{"compound": "Cu2Al2Te3Se", "space_group": "C2", "method": "r2SCAN", "cell volume V [Å³]": 413.1, "number of atoms in the cell": 16}
{"compound": "N2S3Cl", "space_group": "Pbca, orthorhombic", "method": "r2SCAN+rVV10", "cell volume V (Z = 8) [Å³]": 906.7}
{"compound": "CuAg2Au6", "space_group": "C2/m, monoclinic", "method": "r2SCAN", "cell volume V (18 atoms) [Å³]": 303.5}
{"compound": "RbKTeBr4I2", "space_group": "Cm, monoclinic", "method": "PBEsol", "cell volume V (18 atoms) [Å³]": 662.5}
{"compound": "Sc4As2SeS", "space_group": "P2/m, monoclinic", "method": "r2SCAN", "cell volume V [Å³]": 158.6, "number of atoms in the cell": 8}
{"compound": "CsRbLi2I4", "space_group": "Imm2, orthorhombic", "method": "vdW-DF", "cell volume V (16 atoms) [Å³]": 678.2, "volume per atom [Å³]": 42.39}
{"compound": "Sr2HfZrO6", "space_group": "P4/mmm, tetragonal", "method": "r2SCAN", "cell volume V [Å³]": 141.2, "number of formula units Z": 1}
{"compound": "Hf2BAs", "space_group": "Cmcm", "method": "r2SCAN", "cell volume V [Å³]": 260.7, "number of formula units Z": 4, "volume per atom [Å³]": 16.29}
{"compound": "TaMoN2", "space_group": "C2/m, monoclinic", "method": "r2SCAN", "cell volume V (Z = 8) [Å³]": 373.1}
{"compound": "Ta4FeTe4Se4", "space_group": "F-43m, cubic", "method": "PBE", "remark": "not the ground state", "cell volume V [Å³]": 1316, "number of atoms in the cell": 52, "volume per atom [Å³]": 25.30}
{"compound": "NaAgNpS3", "space_group": "P21/m, monoclinic", "method": "r2SCAN", "cell volume V [Å³]": 286.4, "number of formula units Z": 2}
{"compound": "ZrRu2In", "space_group": "Fm-3m, cubic", "method": "r2SCAN", "cell volume V (16 atoms) [Å³]": 268.3}
{"compound": "MgTaCoAu", "space_group": "P4mm, tetragonal", "method": "r2SCAN", "cell volume V (Z = 1) [Å³]": 62.65}
{"compound": "fluoroperovskite CsCaF3", "method": "r2SCAN", "cell volume V [Å³]": 92.15, "number of formula units Z": 1}
{"compound": "MnFeCo2Ni", "space_group": "Fmm2, orthorhombic", "method": "SevenNet-0 (machine-learned potential)", "remark": "doubtful: it relaxed to a cell whose proportions differ from the given one's by over 8%", "cell volume V (20 atoms) [Å³]": 215.6}
{"compound": "SbTe4", "space_group": "P4/mcc, tetragonal", "method": "PBE", "cell volume V [Å³]": 336.6, "number of formula units Z": 2}